{"formula": "CaAl2O4", "sg": "P2_1/m", "case": "nitrogen replacing oxygen (NO), 2e (0.14, 0.25, 0.07), under optimal growth conditions for forming this defect", "xc": "r2SCAN with HSE06 band edges", "remark": "further charges may be stable", "defect formation energy at the valence band maximum (q = +2) [eV]": 1.22, "defect formation energy at the valence band maximum (q = +1) [eV]": 1.55, "defect formation energy at the valence band maximum (q = 0) [eV]": 2.59, "defect formation energy at the valence band maximum (q = -1) [eV]": 4.99}
{"formula": "ordered Hg0.5Cd0.5Te", "sg": "Pmn2_1", "case": "tellurium monovacancy (VTe), Wyckoff 2a (0, 0.08, 0.37), at the chemical potential limit that most favors the defect", "xc": "r2SCAN+rVV10 with HSE06 band edges", "remark": "further charges may be stable", "defect formation energy at the valence band maximum (q = +2) [eV]": 0.73, "defect formation energy at the valence band maximum (q = 0) [eV]": 1.18}
{"formula": "Bi3O2S3", "sg": "I4/mmm", "case": "oxygen monovacancy (VO), optimal growth conditions for forming the defect", "xc": "r2SCAN+rVV10 with HSE06 band edges", "defect formation energy at the valence band maximum (q = +2) [eV]": -0.11, "defect formation energy at the valence band maximum (q = +1) [eV]": 0.72, "defect formation energy at the valence band maximum (q = 0) [eV]": 1.56}
{"formula": "Ba5SrO6", "sg": "C2/m", "case": "nitrogen replacing oxygen (NO), 4i site at (0.26, 0, 0.75), under the growth conditions most favorable for the defect", "xc": "r2SCAN with HSE06 band edges", "defect formation energy at the valence band maximum (q = 0) [eV]": 1.22, "defect formation energy at the valence band maximum (q = -1) [eV]": 3.45}
{"formula": "AgScP2Se6", "sg": "P-31c", "case": "selenium monovacancy (VSe), optimal growth conditions for forming the defect", "xc": "r2SCAN+rVV10 with HSE06 band edges", "remark": "further charges may be stable", "defect formation energy at the valence band maximum (q = 0) [eV]": 1.01}
{"formula": "MgSiAsP", "sg": "I2_12_12_1", "case": "silicon monovacancy (VSi), optimal growth conditions for forming the defect", "xc": "r2SCAN with HSE06 band edges", "remark": "further charges may be stable", "defect formation energy at the valence band maximum (q = -4) [eV]": 10.18}
{"formula": "Bi3(TeO6)(BO3)", "sg": "P63", "case": "interstitial O, in the growth that favours it most", "xc": "r2SCAN with HSE06 band edges", "defect formation energy at the valence band maximum (q = +2) [eV]": 1.04, "defect formation energy at the valence band maximum (q = +1) [eV]": 1.77, "defect formation energy at the valence band maximum (q = 0) [eV]": 2.50, "defect formation energy at the valence band maximum (q = -1) [eV]": 4.39, "defect formation energy at the valence band maximum (q = -2) [eV]": 5.99}
{"formula": "BaNb2O4", "sg": "Pbcm", "case": "nitrogen replacing oxygen (NO), 8e (0.01, 0.15, 0.5), under optimal growth conditions for forming this defect", "xc": "r2SCAN with HSE06 band edges", "defect formation energy at the valence band maximum (q = 0) [eV]": 1.31, "defect formation energy at the valence band maximum (q = -1) [eV]": 1.35}
{"formula": "ordered Mg0.25Cd0.75Te", "sg": "I-42m", "case": "cadmium monovacancy (VCd), 4d (0, 0.5, 0.25), growth limit minimizing the defect's ΔHf", "xc": "r2SCAN+rVV10 with HSE06 band edges", "remark": "further charges may be stable", "defect formation energy at the valence band maximum (q = +3) [eV]": 1.88, "defect formation energy at the valence band maximum (q = +2) [eV]": 1.70, "defect formation energy at the valence band maximum (q = 0) [eV]": 2.14, "defect formation energy at the valence band maximum (q = -1) [eV]": 2.40, "defect formation energy at the valence band maximum (q = -2) [eV]": 3.34}
{"formula": "Ba2InO3F", "sg": "P4/nmm", "case": "sulfur replacing fluorine (SF), optimal growth conditions for forming the defect", "xc": "r2SCAN with HSE06 band edges", "remark": "further charges may be stable", "defect formation energy at the valence band maximum (q = 0) [eV]": 2.01, "defect formation energy at the valence band maximum (q = -1) [eV]": 2.64}
{"formula": "Cu3Ga3SiSe8", "sg": "P-4", "case": "hydrogen interstitial (H(i)), optimal growth conditions for forming the defect", "xc": "r2SCAN with HSE06 band edges", "defect formation energy at the valence band maximum (q = +1) [eV]": 0.79, "defect formation energy at the valence band maximum (q = -1) [eV]": 3.04}
{"formula": "Zn2Si2SbAs3", "sg": "C2", "case": "lithium replacing zinc (LiZn), optimal growth conditions for forming the defect", "xc": "r2SCAN with HSE06 band edges", "defect formation energy at the valence band maximum (q = 0) [eV]": 1.21, "defect formation energy at the valence band maximum (q = -1) [eV]": 1.24}